Calculated properties

AcN in P63mc; LDA; volume of the conventional unit cell: 94.92 Å³; number of atoms in the cell: 4; volume per atom: 23.73 Å³
face-centered cubic iridium; SevenNet-0 (machine-learned potential); volume of the conventional unit cell (4 atoms): 58.32 Å³
BAlN2 in P3m1, No. 156; PET-MAD-S 1.6 (machine-learned potential); volume of the conventional unit cell (Z = 1): 32.83 Å³; volume per atom: 8.208 Å³
BaNi9As5 (barium nickel arsenide) in P63/mmc, No. 194; GGA-PBE; volume of the conventional unit cell: 446.1 Å³; number of atoms in the cell: 30; volume per atom: 14.87 Å³
intermetallic TiAl2 in Pmmn, No. 59; SevenNet-0 (machine-learned potential) (remark: doubtful: it relaxed to a cell whose proportions differ from the given one's by over 8%); volume of the conventional unit cell: 98.29 Å³; number of atoms in the cell: 6
K3CdNp2O9 (potassium cadmium neptunium oxide) in P3m1, No. 156; r2SCAN+U; volume of the conventional unit cell (15 atoms): 229.7 Å³
CsSrI2Cl in Pm, No. 6; PET-OMat-S+D3(BJ) (machine-learned potential); volume of the conventional unit cell: 229.9 Å³; number of formula units Z: 1
LaTiO2Se in P4/mmm, No. 123; MACE-MPA-0 (machine-learned potential); volume of the conventional unit cell: 80.49 Å³; number of atoms in the cell: 5
Cs2SiB4O9 in C2, No. 5; r²SCAN; volume of the conventional unit cell: 455.0 Å³; number of formula units Z: 2; volume per atom: 14.22 Å³
Sr12Mg2ZrAs8Te4 in P2, No. 3; HSEsol; volume of the conventional unit cell: 839.2 Å³; number of formula units Z: 1
GeIrSi in Pnma; PET-OMat-S (machine-learned potential); volume of the conventional unit cell (Z = 4): 189.5 Å³; volume per atom: 15.79 Å³
GaGe in F-43m; MACE-MPA-0 (machine-learned potential); volume of the conventional unit cell (8 atoms): 194.5 Å³
Cu3OF4 in C2/c; HSE06; volume of the conventional unit cell (Z = 4): 369.9 Å³; volume per atom: 11.56 Å³
Ho9V4B (holmium vanadium boride) in Cmcm, No. 63; GGA-PBE; volume of the conventional unit cell: 1340 Å³; number of atoms in the cell: 56; volume per atom: 23.92 Å³
disilicon dinitride oxide in Cmc21, No. 36; GGA-PBE; volume of the conventional unit cell (Z = 4): 243.5 Å³
monoclinic hafnium dioxide in P21/c, No. 14; PET-OMat-S+D3(BJ) (machine-learned potential); volume of the conventional unit cell (12 atoms): 137.8 Å³